Computed values

BaAg2In2 [I4/mmm] was studied in DFT (r2SCAN), where its unscreened plasma energy of free electrons equals 4.30 eV, its least unscreened plasma energy over polarisations equals 4.11 eV, its lowest plasmon equals 9.45 eV, its plasmonic quality −ε1/ε2 at 633 nm equals 0.60, its sunlight absorbed by an opaque piece equals 36 % and its daylight through a 10 nm film equals 31 %.
Zr8O2N3 [C2/m, #12] was studied in DFT (r2SCAN), where its colour CIELAB (L*) equals 74, its colour CIELAB (a*) equals 2, its colour CIELAB (b*) equals 2 and its colour CIELAB (C*) equals 3.
Ti2MoAu [P4/mmm] was studied in DFT (r2SCAN), where its states at the Fermi level per eV per atom of its element (Ti 3d) equals 0.90, its states at the Fermi level per eV per atom of its element (Mo 4d) equals 0.54 and its states at the Fermi level per eV per atom of its element (Au 5d) equals 0.14.
Within DFT (r2SCAN), La2MgRh3Ga4 [P-4m2] is found to have a unscreened plasma energy of free electrons of 3.91 eV, a least unscreened plasma energy over polarisations of 2.34 eV, a lowest plasmon of 13.57 eV, a plasmonic quality −ε1/ε2 at 633 nm of 0.31, a sunlight absorbed by an opaque piece of 36 % and a daylight through a 10 nm film of 27 %.
NbScN2 [P63/mmc, #194] was studied in DFT (r2SCAN), where its shear modulus equals 203 GPa, its Young's modulus equals 491 GPa, its Poisson ratio equals 0.21, its density equals 6.38 g/cm³, its hydrostatic bulk modulus equals 279 GPa and its universal anisotropy index equals 0.01.
SnPdSe4 [C2/m, #12] was studied in r²SCAN+rVV10, where its energy above hull equals 0.0 meV/atom, its cohesive energy equals 3.51 eV/atom, its density equals 6.41 g/cm³ and its formation energy with spin-orbit coupling equals -0.384 eV/atom.
A rhenium-on-tungsten substitution in MoWSe4 [P-6m2, #187] was studied in r²SCAN+rVV10 with HSE06 band edges, where its zero phonon line (hole capture at charge 0) equals 1.07 eV, its relaxation energy (hole capture at charge 0) equals 0.20 eV, its mean phonon energy (hole capture at charge 0) equals 16 meV, its lower bound on the Huang Rhys factor (hole capture at charge 0) equals 12.1, its classical barrier to nonradiative capture (hole capture at charge 0) equals 0.95 eV and its emission peak if radiative (hole capture at charge 0) equals 0.87 eV.
The (331) surface of Os2TaAl [Fm-3m] was studied in DFT (r2SCAN), where its work function equals 4.7 eV.